{"compound": "YbMgGa4", "space_group": "P-6m2", "method": "HSE06 with spin–orbit coupling", "ratio of a-axis electrical conductivity to relaxation time at 300 K without doping [×10¹⁸ per Ω m s]": 360, "ratio of a-axis electrical conductivity to relaxation time at 600 K without doping [×10¹⁸ per Ω m s]": 360, "ratio of a-axis electrical conductivity to relaxation time at 900 K without doping [×10¹⁸ per Ω m s]": 360, "ratio of c-axis electrical conductivity to relaxation time at 300 K without doping [×10¹⁸ per Ω m s]": 160, "ratio of c-axis electrical conductivity to relaxation time at 600 K without doping [×10¹⁸ per Ω m s]": 160, "ratio of c-axis electrical conductivity to relaxation time at 900 K without doping [×10¹⁸ per Ω m s]": 160}
{"compound": "Pm-3m TaIr3(111) on Pnma GdScO3(110), fit 2", "method": "r2SCAN+rVV10", "shortest nearest-neighbor distance across the interface [Å]": 1.95, "interface dipole [eV]": 2.89}
{"compound": "NaLaTe2", "space_group": "R-3m", "system": "(0001) slab", "method": "r2SCAN+rVV10", "remark": "may be polar", "specific surface energy [J/m²]": 0.89}
{"compound": "AgGa5Al6", "space_group": "C2/m", "method": "r²SCAN", "heat of formation [eV atom⁻¹]": 0.08}
{"compound": "YCu3ScTc3O12", "space_group": "R-3", "method": "r2SCAN+U+rVV10", "atomic volume [Å^3/atom]": 10.7}
{"compound": "Sr2Cu9Al", "space_group": "Cmmm", "method": "r²SCAN", "heat of formation [eV atom⁻¹]": -0.09}
{"compound": "Sc4MgIn5", "space_group": "P4/mmm", "method": "r²SCAN", "net spin moment [μB per atom]": 0.00}
{"compound": "Sc6IrO12", "space_group": "R-3", "system": "temperature: 300 K", "method": "r²SCAN", "median mean free path of heat-carrying phonons [nm]": 47, "median heat-carrier speed [km/s]": 3.9, "κ-weighted median phonon relaxation time [ps]": 11}
{"compound": "Y2Ir2Si2C", "space_group": "C2/m", "method": "r²SCAN", "elastic stiffness C11 [GPa]": 272, "elastic stiffness C12 [GPa]": 82.8, "elastic stiffness C13 [GPa]": 81.1, "elastic stiffness C22 [GPa]": 270, "elastic stiffness C23 [GPa]": 117, "elastic stiffness C33 [GPa]": 256}
{"compound": "MgAu6Sn", "space_group": "P4/mmm", "method": "r²SCAN", "electronic density of states N(EF) with SO coupling [per eV per atom]": 0.34}
{"compound": "Bi2(SeO3)2(SeO4)", "space_group": "C2/c", "system": "Bi 4f7/2 core level", "method": "HSE06", "BE relative to the VBM [eV]": 155.57}
{"compound": "amorphous La89Al11 oxide", "method": "r2SCAN+rVV10", "remark": "a learned potential made the glass", "ρ [g/cm3]": 6.00}
{"compound": "NdNi2Al3", "space_group": "P6/mmm", "method": "r²SCAN", "mean imaginary part of the interband dielectric function from 800 to 2500 nm": 18}
{"compound": "Y2PdIn", "space_group": "P4/mmm", "method": "r²SCAN", "DOS(EF) [per eV per atom]": 0.49}
{"compound": "NaPSe2", "space_group": "R3m", "method": "WC", "atomic volume [Å^3/atom]": 21.4}
{"compound": "KSrP", "space_group": "Pnma", "method": "r2SCAN+rVV10", "⟨V_Bader⟩(K) [Å³]": 23.3, "⟨V_Bader⟩(Sr) [Å³]": 23.8, "⟨V_Bader⟩(P) [Å³]": 53.4}
{"compound": "In2GaAlS4", "space_group": "I-4", "method": "r2SCAN with spin–orbit coupling", "spin-orbit-induced spin splitting in the valence band [meV]": 0.00, "CB spin splitting [meV]": 150}
{"compound": "Cs4RbK3H8", "space_group": "R-3m", "method": "r2SCAN+rVV10 shifted to the HSE06 gap", "optical absorption edge at 1 μm⁻¹ (direct transitions only) [eV]": 3.51, "calculated onset energy in excess of the band gap Eg [eV]": 0.10, "optical absorption edge at 10 μm⁻¹ (direct transitions only) [eV]": 4.01, "absorption coefficient at 589 nm from direct transitions [per μm]": 0.00, "maximum theoretical PV efficiency for a 0.5-micrometer-thick absorber (direct absorption only) [%]": 1.3}
{"compound": "Sr2Pt4Ga3Al", "space_group": "P-4m2", "method": "r²SCAN", "nearest-neighbour bond length d(Pt–Al) [Å]": 2.55, "nearest-neighbour bond length d(Pt–Ga) [Å]": 2.55, "nearest-neighbour bond length d(Sr–Ga) [Å]": 3.27}
{"compound": "(H3O)SbBr6·2H2O", "space_group": "P21/c", "method": "r2SCAN+rVV10", "5s-projected electron count per Sb site in the occupied bands": 1.4, "mean energy of the filled antimony 5s states measured from the valence band edge [eV]": -9.85, "5p-projected electron count per Sb site in the occupied bands": 1.8, "mean energy of the filled antimony 5p states measured from the valence band edge [eV]": -3.98, "2p-projected electron count per O site in the occupied bands": 5.0, "mean energy of the filled oxygen 2p states measured from the valence band edge [eV]": -5.39}
{"compound": "Ca3Al2(SO4)(OH)2F8·2H2O", "space_group": "C2/c", "method": "r2SCAN shifted to the HSE06 gap", "refractive index n at 35° from [100] (λ = 589 nm)": 1.49, "refractive index n along [010] at λ = 589 nm": 1.50, "principal index of refraction at λ = 589 nm with vibration direction 31° from c": 1.50, "expt.": "refractive index = 1.484 (creedite, single crystal, at 589 nm, greatest principal value)"}
{"compound": "Li4Ca2MgSi2N6", "space_group": "C2/m", "method": "r²SCAN", "first-order pressure coefficient of the electronic gap [meV/GPa]": 5.1, "calculated slope of Eg versus the natural logarithm of volume [eV]": -0.53, "calculated V(∂Eg^dir/∂V) [eV]": -0.79, "bulk modulus B [GPa]": 104}
{"compound": "monolayer SnSe stacked on monolayer GaSe", "method": "r2SCAN+rVV10 with HSE06 band edges", "remark": "this method failed a lab check: barrier for holes", "VBO (GaSe relative to SnSe) [eV]": -1.661}
{"compound": "Cs3Er2YS6", "space_group": "C2/m", "method": "r2SCAN+rVV10", "me*[100] [m0]": 0.44, "electron effective mass along the b axis [m0]": 0.44, "electron effective mass perpendicular to the ab plane [m0]": 0.56}
{"compound": "Ba3TeSe2", "space_group": "Immm", "method": "r2SCAN+rVV10", "5p-projected electron count per Ba site in the occupied bands": 6.0, "mean energy of the filled barium 5p states measured from the valence band edge [eV]": -12.27, "5s-projected electron count per Te site in the occupied bands": 1.8, "mean energy of the filled tellurium 5s states measured from the valence band edge [eV]": -9.14, "5p-projected electron count per Te site in the occupied bands": 5.4, "mean energy of the filled tellurium 5p states measured from the valence band edge [eV]": -0.85}
{"compound": "Sr6Sc2Al4O15", "space_group": "C2", "method": "r²SCAN", "elastic stiffness C46 [GPa]": 1.8}
{"compound": "Sr2RuRhGe2", "space_group": "P-4m2", "method": "r²SCAN", "Ru NQCC (absolute value) [MHz]": 21.1, "highest zero-field quadrupole resonance frequency of the Ru nuclei [MHz]": 6.32, "electric field gradient Vzz at Rh [×10²¹ V/m²]": 3.35, "electric field gradient asymmetry η at the rhodium nucleus": 0.00, "electric field gradient Vzz at Ge [×10²¹ V/m²]": -2.02, "electric field gradient asymmetry η at the germanium nucleus": 0.07}
{"compound": "HfZrCSb", "space_group": "P6_3mc", "method": "PET-OMat-S (machine-learned potential)", "softest optical mode frequency at q = 0 (negative if unstable) [cm⁻¹]": 59.97}
{"compound": "SrPd2Al", "space_group": "Pmmn", "system": "(0 1 0) slab, 10.3 Å thick", "method": "HSE06", "calculated bandgap [eV]": 0.00}
{"compound": "Hf3TaN3", "space_group": "R3m", "system": "at the lattice parameters of Hf3ZrN3", "method": "SevenNet-0 (machine-learned potential)", "softest optical mode frequency at q = 0 (negative if unstable) [cm⁻¹]": 48.94}
{"compound": "ScIrAu2", "space_group": "P4/mmm", "method": "r²SCAN", "plasma energy [eV]": 3.06, "r.m.s. Fermi speed [×10⁵ m/s]": 6.17, "interconnect figure of merit ρλ [×10⁻¹⁶ Ω m²]": 35.0, "smallest principal plasma frequency [eV]": 2.64, "max. plasma freq. [eV]": 3.24, "product of bulk resistivity and mean free path (ρ0λ) along the optimal axis [×10⁻¹⁶ Ω m²]": 29.5}
{"compound": "BaSrPdSi", "space_group": "R3m", "method": "r2SCAN+rVV10", "crystal binding energy relative to isolated atoms [eV atom⁻¹]": 3.94, "mass density [g/cm3]": 4.28}